DFT-r2SCAN run on copper aluminum germanide Cu6AlGe (space group P-6m2) finished: volume of the unit cell = 97.81 Å³, number of atoms in the cell = 8
r2SCAN+rVV10 run on lead hafnium oxide PbHfO3 (space group R3c) finished: unit cell volume (hexagonal axes) = 420.6 Å³, number of atoms in the cell = 30
DFT-r2SCAN run on h-BN-type ZnO (space group P63/mmc) finished: conventional cell volume (4 atoms) = 45.27 Å³
DFT-r2SCAN run on fluorite-type PbO2 finished: conventional cell volume (Z = 4) = 151.1 Å³
DFT-PBEsol run on intermetallic IrCo5Ag2 (space group Amm2) finished: unit cell volume (16 atoms) = 202.3 Å³
r2SCAN+U run on sodium vanadium oxide NaV4O5 (space group P1) finished: cell volume (20 atoms) = 207.2 Å³
DFT-r2SCAN run on scandium molybdenum nitride ScMoN2 (space group R-3) finished: unit cell volume (hexagonal axes) = 794.2 Å³, number of formula units Z = 18
DFT-r2SCAN run on CaCO3 (space group P-1) finished: cell volume V = 119.9 Å³, number of atoms in the cell = 10, volume per atom = 11.99 Å³
DFT-PBEsol run on intermetallic CrMn3Zn4 (space group P4/mmm) (remark: not the ground state) finished: cell volume V (Z = 1) = 103.6 Å³
DFT-r2SCAN run on vanadium tantalum niobium carbide VTa2NbC4 (space group R-3m) finished: conventional cell volume (hexagonal axes, 24 atoms) = 255.3 Å³, volume per atom = 10.64 Å³
DFT-r2SCAN run on MoIr2 (space group Cmcm) finished: unit cell volume = 174.5 Å³, number of atoms in the cell = 12
HISS+SOC run on niobium ruthenium boride NbRu3B (space group Pm-3m) finished: unit cell volume = 64.41 Å³, number of formula units Z = 1